Computed values

When the (100) surface of VMoN (space group P4/nmm) (5.8 Å film) is calculated with PBEsol+DMFT, the coefficient of the T-linear term in the electronic heat capacity is 8.034 mJ/(mol K²).